Simulation summary

r2SCAN with HSE06 band edges gives F_O in BaAl2O(BO3)2 (space group R32, No. 155) (site 3b at 0 0 0.5) a transition level above valence band (+1/-1) of 5.45 eV and a transition level below conduction band (+1/-1) of 0.94 eV.
r2SCAN with HSE06 band edges predicts that Cr on Al's site in rhombohedral LaAlO3 (space group R-3c) (in the growth that favours it most) has a formation energy with Fermi level in mid gap of 0.15 eV.
r²SCAN gives Na8BaSr3 (space group P3m1) an absorption of a small sphere in water (400 to 700 nm) of 111 μm²/μm³ and an absorption of a small sphere in water (700 to 1350 nm) of 4.6 μm²/μm³.
r²SCAN gives the (0001) surface of BaHf6N8 (space group P-31m, No. 162) a surface ionization energy of 1.5 eV.